First-principles data

According to r2SCAN, Mn<sub>3</sub>Fe<sub>3</sub>Si<sub>2</sub> in R3m has a mass per unit volume of 6.77 g/cc, a decomposition energy ΔE<sub>d</sub> (compound minus competing phases) of 73 meV/atom, a crystal binding energy relative to isolated atoms of 4.32 eV/atom and an electronic density of states at the Fermi level N(E<sub>F</sub>) of 0.50 per eV per atom.

At the r2SCAN level, BeHgGe<sub>2</sub>P<sub>4</sub> in I-4 shows a mass per unit volume of 5.02 g/cc, a decomposition energy ΔE<sub>d</sub> (compound minus competing phases) of 39 meV/atom and a crystal binding energy relative to isolated atoms of 3.34 eV/atom.

At the r2SCAN level, SrCuScTe3 in Pnma shows a mass per unit volume of 5.71 g/cc and a crystal binding energy relative to isolated atoms of 4.06 eV/atom.

At the r2SCAN+rVV10 level, CsPbVSe<sub>4</sub> in Pnma shows a mass per unit volume of 5.25 g/cc, a decomposition energy ΔE<sub>d</sub> (compound minus competing phases) of 7 meV/atom and a crystal binding energy relative to isolated atoms of 3.73 eV/atom.

According to r2SCAN, Ti2NbAl in Fm-3m has a mass per unit volume of 5.35 g/cc, a decomposition energy ΔE<sub>d</sub> (compound minus competing phases) of 53 meV/atom, a crystal binding energy relative to isolated atoms of 5.09 eV/atom and an electronic density of states at the Fermi level N(E<sub>F</sub>) of 0.83 per eV per atom.

At the r2SCAN level, Cd<sub>3</sub>Cu in Pmm2 shows a mass per unit volume of 9.002 g/cc, a mean nearest-neighbour (NN) spacing of 2.868 angstrom, a cell length a of 3.059 angstrom, a length of lattice vector b of 4.585 angstrom, a unit cell dimension c of 5.271 angstrom and an average of the 12 shortest interatomic distances from the Cd site of 2.978 angstrom.

At the r2SCAN+rVV10 level, Sr10(AsO4)6(O2) in P-6 shows a mass per unit volume of 4.51 g/cc, a decomposition energy ΔE<sub>d</sub> (compound minus competing phases) of 20 meV/atom and a crystal binding energy relative to isolated atoms of 5.20 eV/atom.

At the r2SCAN level, Sr<sub>2</sub>C in P4/mmm shows a mass per unit volume of 2.88 g/cc, a crystal binding energy relative to isolated atoms of 3.77 eV/atom and an electronic density of states at the Fermi level N(E<sub>F</sub>) of 0.684 per eV per atom.

According to r2SCAN+rVV10, TaCo<sub>2</sub>As<sub>3</sub> in P-6 has a mass per unit volume of 9.51 g/cc, a decomposition energy ΔE<sub>d</sub> (compound minus competing phases) of 175 meV/atom, a crystal binding energy relative to isolated atoms of 4.80 eV/atom and an electronic density of states at the Fermi level N(E<sub>F</sub>) of 0.50 per eV per atom.

At the r2SCAN+U level, Ag<sub>6</sub>Mo<sub>2</sub>O<sub>9</sub> in R-3m shows a mass per unit volume of 6.34 g/cc.

At the BEEF-vdW level, Ti<sub>3</sub>Os<sub>5</sub>Ge<sub>2</sub> in R-3m shows a mass per unit volume of 14.19 g/cc and a decomposition energy ΔE<sub>d</sub> (compound minus competing phases) of 2 meV/atom.

According to r2SCAN+rVV10, NH4TiOF3 in Pma2 has a mass per unit volume of 2.61 g/cc.

At the r2SCAN level, Mg<sub>2</sub>Pt<sub>4</sub>Ge in P4/mmm shows a mass per unit volume of 13.36 g/cc, a crystal binding energy relative to isolated atoms of 4.96 eV/atom and an electronic density of states at the Fermi level N(E<sub>F</sub>) of 0.254 per eV per atom.

Experimentally, BaMnO3 (β, hexagonal, P63/mmc) has a density of 6.11 g/cm³ (X-ray density). According to r2SCAN+U, 9R-BaMnO3 in R-3m has a mass per unit volume of 6.15 g/cc and a decomposition energy ΔE<sub>d</sub> (compound minus competing phases) of -27 meV/atom.

According to r2SCAN+rVV10, Mg(NH<sub>3</sub>)(H<sub>5</sub>BN)<sub>2</sub> (magnesium amidoborane monoammoniate) in P2<sub>1</sub>/c has a mass per unit volume of 1.13 g/cc.

At the r2SCAN level, Ti23N30 in C2/m shows a mass per unit volume of 4.53 g/cc, a decomposition energy ΔE<sub>d</sub> (compound minus competing phases) of 64 meV/atom, a crystal binding energy relative to isolated atoms of 6.41 eV/atom and an electronic density of states at the Fermi level N(E<sub>F</sub>) of 0.15 per eV per atom.

According to PBEsol, Cu<sub>2</sub>Sn in Pnma has a mass per unit volume of 8.796 g/cc, a mean nearest-neighbour (NN) spacing of 2.595 angstrom, a cell length a of 6.377 angstrom, a length of lattice vector b of 3.741 angstrom, a unit cell dimension c of 7.781 angstrom and an average nearest-neighbor distance around Sn (CN = 12) of 2.875 angstrom.

At the PBEsol level, Ga<sub>4</sub>Te in I4/m shows a mass per unit volume of 6.54 g/cc, a decomposition energy ΔE<sub>d</sub> (compound minus competing phases) of 166 meV/atom and an electronic density of states at the Fermi level N(E<sub>F</sub>) of 0.39 per eV per atom.

According to r2SCAN, Fe<sub>8</sub>Co<sub>2</sub>Ge in C2/m has a mass per unit volume of 8.17 g/cc, a decomposition energy ΔE<sub>d</sub> (compound minus competing phases) of 53 meV/atom, a crystal binding energy relative to isolated atoms of 4.67 eV/atom and an electronic density of states at the Fermi level N(E<sub>F</sub>) of 0.49 per eV per atom.

At the r2SCAN level, RuOs<sub>2</sub>B<sub>6</sub> in Pmmn shows a mass per unit volume of 11.10 g/cc, a decomposition energy ΔE<sub>d</sub> (compound minus competing phases) of -1 meV/atom, a crystal binding energy relative to isolated atoms of 6.90 eV/atom and an electronic density of states at the Fermi level N(E<sub>F</sub>) of 0.19 per eV per atom.

According to r2SCAN, MoRu<sub>6</sub>Al<sub>5</sub> in Immm has a mass per unit volume of 8.57 g/cc, a decomposition energy ΔE<sub>d</sub> (compound minus competing phases) of -3 meV/atom, a crystal binding energy relative to isolated atoms of 5.78 eV/atom and an electronic density of states at the Fermi level N(E<sub>F</sub>) of 0.38 per eV per atom.

At the r2SCAN+U level, Ag2Fe2ZrO5 in P1 shows a mass per unit volume of 6.50 g/cc, a decomposition energy ΔE<sub>d</sub> (compound minus competing phases) of 102 meV/atom and an electronic density of states at the Fermi level N(E<sub>F</sub>) of 0.11 per eV per atom.

According to r2SCAN, WMnB<sub>2</sub> in Amm2 has a mass per unit volume of 11.30 g/cc, a decomposition energy ΔE<sub>d</sub> (compound minus competing phases) of -11 meV/atom, a crystal binding energy relative to isolated atoms of 6.33 eV/atom and an electronic density of states at the Fermi level N(E<sub>F</sub>) of 0.20 per eV per atom.

According to r2SCAN, Mo4Fe3Si5 in Amm2 has a mass per unit volume of 7.77 g/cc, a decomposition energy ΔE<sub>d</sub> (compound minus competing phases) of 68 meV/atom, a crystal binding energy relative to isolated atoms of 5.29 eV/atom and an electronic density of states at the Fermi level N(E<sub>F</sub>) of 0.54 per eV per atom.

At the r2SCAN level, Ni<sub>2</sub>O(PO<sub>4</sub>) in Pnma shows a mass per unit volume of 4.65 g/cc, a decomposition energy ΔE<sub>d</sub> (compound minus competing phases) of 16 meV/atom, a crystal binding energy relative to isolated atoms of 5.06 eV/atom and an electronic density of states at the Fermi level N(E<sub>F</sub>) of 0.08 per eV per atom.

At the r2SCAN level, Sr2C3 in Pnnm shows a mass per unit volume of 4.06 g/cc and a crystal binding energy relative to isolated atoms of 5.45 eV/atom.

At the r2SCAN level, Zr<sub>3</sub>AlC in Pm-3m ((001)-plane biaxial strain: +0.5%) shows a mass per unit volume of 5.585 g/cc, a mean nearest-neighbour (NN) spacing of 2.450 angstrom, a smallest first-neighbour distance of zirconium of 2.254 angstrom, a maximum distance from Zr to its first-shell neighbors of 2.271 angstrom and an out-of-plane strain normal to (001) of -0.240 %.

According to r2SCAN+rVV10, melt-quenched amorphous arsenic-selenium (11 at.% As and 89 at.% Se) (remark: a learned potential made the glass) has a dens. of 4.23 g/cc.

At the r2SCAN level, NaSrBr<sub>3</sub> in R-3 shows a mass per unit volume of 3.41 g/cc, a decomposition energy ΔE<sub>d</sub> (compound minus competing phases) of 27 meV/atom and a crystal binding energy relative to isolated atoms of 3.52 eV/atom.

At the r2SCAN level, Ca<sub>2</sub>ZnGa<sub>3</sub> in Cm shows a mass per unit volume of 4.73 g/cc, a decomposition energy ΔE<sub>d</sub> (compound minus competing phases) of 0 meV/atom, a crystal binding energy relative to isolated atoms of 2.91 eV/atom and an electronic density of states at the Fermi level N(E<sub>F</sub>) of 0.31 per eV per atom.

At the r2SCAN level, Al<sub>3</sub>SeS<sub>3</sub> in I-43m shows a mass per unit volume of 3.33 g/cc, a decomposition energy ΔE<sub>d</sub> (compound minus competing phases) of 187 meV/atom, a crystal binding energy relative to isolated atoms of 4.11 eV/atom and an electronic density of states at the Fermi level N(E<sub>F</sub>) of 0.23 per eV per atom.

At the r2SCAN+rVV10 level, melt-quenched amorphous Hf<sub>18.7</sub>Zr<sub>14.7</sub>O<sub>66.7</sub> (remark: a learned potential made the glass) shows a dens. of 7.72 g/cc.